Calculated properties

| Crystal | Symmetry | System | Theory | Result |
|---|---|---|---|---|
| PtSi3Sr | No. 107 | - | r2SCAN | lowest optical phonon at the zone centre (negative if imaginary) 123.8 cm⁻¹ |
| Al2BNP2 | No. 8 | lattice parameters set to Ga2BNP2 values | HSE06 | lowest optical phonon at the zone centre (negative if imaginary) 191.4 cm⁻¹ |
| ZnHfSb | P4/nmm | - | r2SCAN | lowest optical phonon at the zone centre (negative if imaginary) 84.96 cm⁻¹ |
| BaMo2O8Sr | No. 6 | +1.6% biaxial strain in (100), no Poisson relaxation | PBEsol | lowest optical phonon at the zone centre (negative if imaginary) 37.41 cm⁻¹ |
| NbPt | No. 123 | - | HSE06 | lowest optical phonon at the zone centre (negative if imaginary) 143.4 cm⁻¹ |
| AgGaTe2 | No. 156 | lattice parameters set to InGaTe2 values | r2SCAN+rVV10 | lowest optical phonon at the zone centre (negative if imaginary) -49.41 cm⁻¹ |
| AlIn2AuO6 | P-1 | - | r2SCAN | lowest optical phonon at the zone centre (negative if imaginary) 90.71 cm⁻¹; mean electronic relative permittivity 5.136; long-wavelength refractive index (mean over directions) 2.266 |
| Ca2O6Os | No. 147 | lattice parameters set to Sr2OsO6 values | r2SCAN | lowest optical phonon at the zone centre (negative if imaginary) 84.85 cm⁻¹; mean electronic relative permittivity 6.573; long-wavelength refractive index (mean over directions) 2.564 |
| In5P4Sb | No. 8 | - | PET-OMAD-S+D3(BJ) (machine-learned potential) | lowest optical phonon at the zone centre (negative if imaginary) 41.34 cm⁻¹ |
| δ-AuSn | - | +2% strain applied along the [1-100] axis | HSE06 | lowest optical phonon at the zone centre (negative if imaginary) 50.57 cm⁻¹ |
| Al4AsSb3 | No. 156 | +1.5% strain applied along the [0001] axis | PBEsol | lowest optical phonon at the zone centre (negative if imaginary) 40.64 cm⁻¹; mean lattice thermal conductivity at 300 K 23.15 W/(m K); lattice thermal conductivity across the c axis at 300 K 24.98 W/(m K); lattice thermal conductivity along the c axis at 300 K 19.47 W/(m K); mean lattice thermal conductivity at 300 K with a single isotope of each element 23.49 W/(m K) |
| C2PSTa4 | No. 187 | - | SevenNet-l3i5 (machine-learned potential) | lowest optical phonon at the zone centre (negative if imaginary) 40.65 cm⁻¹ |
| PbSe2Sn | No. 123 | - | r2SCAN | lowest optical phonon at the zone centre (negative if imaginary) -74.87 cm⁻¹ |
| B19 IrMo | No. 51 | (001) biaxial strain, ε = -1% | PBEsol | lowest optical phonon at the zone centre (negative if imaginary) 119.0 cm⁻¹ |
| AgCaLaSeTe2 | No. 63 | - | PBEsol | lowest optical phonon at the zone centre (negative if imaginary) 38.86 cm⁻¹ |
| B2Re | No. 166 | (10-10) biaxial strain, ε = +1.6% | PET-OMAD-S (machine-learned potential) | lowest optical phonon at the zone centre (negative if imaginary) 83.53 cm⁻¹ |